Calculations on MgPd3B (Cc) with DFT-r2SCAN yield a Re(ε) at 633 nm of -2.7 and a dielectric loss factor ε″ at 633 nm wavelength of 15. Calculations on PtSr2As3 (Fmmm) with DFT-HSE06 yield a computed energy band gap of 0.00 eV. Calculations on SnPb2SrBr8 (P2/m) with r²SCAN+rVV10 yield a distance to the convex hull of 51 meV per atom, a cohesion energy of 3.25 eV/atom, a density of 4.85 g/cc and a formation enthalpy with spin-orbit coupling of -1.238 eV/atom. With r²SCAN+rVV10, we obtain for the Fm-3m Co2FeSi (110)/Fm-3m Ca (110) interface a work of separation of 2.05 J/m^2, a shortest interatomic distance across the interface of 2.75 Å and a work function difference (film minus the substrate) of 2.05 eV. With DFT-r2SCAN, we obtain for Al2Zn3Te6 (R3) a magnetic moment per atom of 0.00 μ_B/atom. With DFT-r2SCAN, we obtain for AuCd-type PtMo a CIE L* of 81, a color coordinate a* of 1, a b* coordinate in CIELAB colour space of -3 and a C* of 3. Calculations on Co2FeGe2 (Pmma) with DFT-r2SCAN yield a plasma energy of 4.21 eV, an rms electron group velocity at E_F of 3.43 ×10⁵ m/s, a λ × ρ_0 of 11.2 ×10⁻¹⁶ Ω m², a minimum plasma energy ħω_p of 2.92 eV, a plasma frequency along the direction where it is highest of 5.54 eV and a ρ_0λ along the best axis of 6.61 ×10⁻¹⁶ Ω m². Calculations on a randomly substituted solid solution of Bi2Fe2.5Al1.5O9 (Pbam) with r²SCAN+U yield a ΔE_mix of 11.5 meV per atom, a mixing enthalpy interaction parameter of 0.184 eV per shared site, a spin magnetisation per atom of 0.00 μ_B/atom, a density of 6.33 g/cc and a volume expansion relative to Vegard's rule of -0.2 %. Calculations on Ti2NiRuSb2 (I-42d) with HSE06+SOC yield a Seebeck tensor component S_aa at 600 K without doping of -91 μV K⁻¹, a Seebeck tensor component S_aa at 900 K without doping of -66 μV K⁻¹, a c-axis Seebeck coefficient α_c (undoped, T = 600 K) of 268 μV K⁻¹ and a c-axis Seebeck coefficient α_c (undoped, T = 900 K) of 227 μV K⁻¹. With r²SCAN+rVV10, we obtain for InYNa2Br6 (R3) a distance to the convex hull of 32 meV per atom, a cohesion energy of 3.51 eV/atom and a density of 3.77 g/cc. With r²SCAN+U, we obtain for VMgO3 (Cmcm) a density of 2.95 g/cc and a decomposition energy ΔE_d (compound minus competing phases) of -1 meV per atom. Calculations on SrSbO2I (Cmcm) with r²SCAN shifted to the HSE06 gap yield a n_∞ of 2.10, a high-frequency relative permittivity of 4.43, a 589 nm refractive index of 2.17, a long-wavelength refractive-index anisotropy of 0.093, a Δn at 589 nm of 0.098 and an Abbe no. of 22. Calculations on FrK2PtO2 (Pnnm) with r²SCAN shifted to the HSE06 gap yield a n_∞ of 1.94, a high-frequency relative permittivity of 3.76, a 589 nm refractive index of 1.95, a long-wavelength refractive-index anisotropy of 0.087, a Δn at 589 nm of 0.136 and a direct absorption edge (α = 1 μm⁻¹) of 1.66 eV. With a dielectric-dependent hybrid+SOC, we obtain for LaAlO3/Na0.5Ag0.5TaO3 (substrate: Na0.5Ag0.5TaO3(001)) a valence band discontinuity ΔE_v (positive if higher in the first layer) of -0.439 eV, a computed energy gap of the first layer of 5.333 eV and a computed energy gap of the second layer of 3.476 eV. With DFT-HSE06, we obtain for the (100) surface of BiSO (I4/mmm) (3.9 Å film) a VBM depth below vacuum of 5.72 eV. Calculations on BaIr2Cu (R3m) (-3.6% biaxial strain in the (0001) plane) with DFT-PBEsol yield a min. optical phonon freq. at Γ (imag. as negative) of 59.24 1/cm.